Computed values

We ran r²SCAN on tetragonal sodium octafluoroprotactinate (Na3PaF8) (I4/mmm, no. 139) and found that its calculated lowest direct bandgap including spin-orbit interaction is 4.75 eV.
We ran rMS-RPBEl on orthorhombic LaZr3 (Pmm2, no. 25) and found that its average volume per atom is 26 Å3/atom.
We ran r2SCAN + spin-orbit coupling on tetragonal Ni9Zn2Al (P4/mmm, no. 123) and found that its spin magnetisation is 0.34 T.
When tetragonal LaAgTiO4 (P4/nmm, no. 129) is calculated with r²SCAN, the Ag 4d orbital occupancy per atom is 9.9, the occupied Ag 4d band centre relative to the VBM is -1.66 eV, the La 5d orbital occupancy per atom is 1.1, the occupied La 5d band centre relative to the VBM is -2.24 eV, the La 4f orbital occupancy per atom is 0.2 and the occupied La 4f band centre relative to the VBM is -1.37 eV.
When tetragonal HfZr9Al2 (P4/mmm, no. 123) is calculated with r²SCAN, the C11 is 132 GPa, the C12 is 76.1 GPa, the C13 is 78.1 GPa, the C33 is 145 GPa, the C44 is 65.7 GPa and the C66 is 73.7 GPa.
We ran r²SCAN on rhombohedral Ni3Co3S8 (R-3m, no. 166) and found that its net magnetization is 0.2 Bohr magnetons per atom.
When a native N interstitial in tetragonal InGaN2 (I-42d, no. 122) is calculated with r2SCAN with HSE06 band edges (remark: further charges may be stable), the no-phonon line energy for electron trapping by the defect in charge state +2 is 0.93 eV and the reorganization energy for electron capture by the q = +2 defect is 0.58 eV.
We ran r²SCAN on GaVO4 (P-1) and found that its net magnetization is 0.0 Bohr magnetons per atom.
When tetragonal NiFeCrO4 (P4122, no. 91) is calculated with r2SCAN+U, the Ni 3d orbital occupancy per atom is 8.2, the occupied Ni 3d band centre relative to the VBM is -2.75 eV, the Fe 3d orbital occupancy per atom is 5.7, the occupied Fe 3d band centre relative to the VBM is -5.70 eV, the Cr 3d orbital occupancy per atom is 4.1 and the occupied Cr 3d band centre relative to the VBM is -2.19 eV.
When tetragonal NiAgCu2 (I4/mmm, no. 139) is calculated with PET-OMat-S (machine-learned potential) (remark: without LO-TO splitting), the ω_max(Γ) is 234 1/cm.
When orthorhombic Ta7Mo (Cmmm, no. 65) is calculated with r²SCAN, the electronic DOS at the Fermi energy is 1.10 per eV per atom.
When rhombohedral Rb2NpIr3O12 (R-3m, no. 166) is calculated with r²SCAN, the average volume per atom is 15 Å3/atom.
When tetragonal Gd2ReO5 (I4/m, no. 87) is calculated with r²SCAN, the valence-band hole effective mass within the ab plane is 13 m_e and the hole effective mass along the c axis is 1.4 m_e.
When triclinic C16H13NO3S (P-1, no. 2) is calculated with HSE, the calculated band gap is 4.0 eV.
When PbMgGe2Cl8 (P-1) is calculated with r2SCAN+rVV10, the me* at 6° from [1−10] is 0.44 m_e, the me* at 17° from [111] is 2.3 m_e and the me* at 16° from [11−1] is 4.1 m_e.
When tetragonal HfTaZr2Ge2 (P4mm, no. 99) is calculated with GGA-PBEsol, the K0 is 144 GPa.
When tetragonal CaPt2InGe (P4/nmm, no. 129) is calculated with r²SCAN, the intensity reflection coefficient at 450 nm is 41 %, the intensity reflection coefficient at 550 nm is 61 %, the intensity reflection coefficient at 633 nm is 66 % and the intensity reflection coefficient at 650 nm is 64 %.
When rhombohedral Ce7FeBr12 (R-3, no. 148) is calculated with r2SCAN+rVV10, the energy separation to the next valence band of the same spin is 0.19 eV.
We ran r2SCAN + spin-orbit coupling on conduction-band electrons in monoclinic SrTeSe2 (Pm, no. 6) (remark: The undoped crystal's own electrons and holes change the coefficient by 10 μV/K or more up to 10¹⁸ per cm³ at 600 K and up to 10¹⁹ at 900 K, and the second set's often at heavier doping and lower temperature too. Those values hang on the gap, and on giving electrons and holes the same relaxation time. r2SCAN usually makes a gap too narrow. HSE06 gives these bands a gap of 0.78 eV) and found that its Seebeck coefficient at 900 K and a carrier concentration of 1e+18 cm⁻³ is -206 μV/K, its Seebeck coefficient at 900 K and a carrier concentration of 1e+19 cm⁻³ is -324 μV/K, its Seebeck coefficient at 900 K and a carrier concentration of 1e+20 cm⁻³ is -196 μV/K and its Seebeck coefficient at 900 K and a carrier concentration of 1e+21 cm⁻³ is -91 μV/K.
When monoclinic Pb18Ti5WO36 (Cm, no. 8) is calculated with HSE, the calculated band gap is 1.1 eV.
We ran HSE on tetragonal BeAg2SiTe4 (I-4, no. 82) and found that its calculated band gap is 1.8 eV.
When trigonal RaSr2As2 (P-3m1, no. 164) is calculated with r2SCAN+rVV10, the VB1–VB2 splitting is 0.05 eV.
When monoclinic lanthanum orthotantalate (LaTaO4) (P2/c, no. 13) is calculated with r²SCAN, the K/μ is 2.32, the compressional wave velocity is 5.47 km s⁻¹, the transverse speed of sound is 2.86 km s⁻¹, the Debye velocity is 3.20 km s⁻¹, the characteristic Debye temperature Θ is 397 K and the lower limit of lattice thermal conductivity is 1.1 W/(m·K).
When half-Heusler TaFeSb (F-43m) is calculated with r²SCAN, the powder d_eff is 67.2 pm/V, the largest second-harmonic generation d coefficient for all-parallel polarisations is 91.8 pm/V, the optical index n is 4.406 and the Miller's delta is 0.011 pm/V.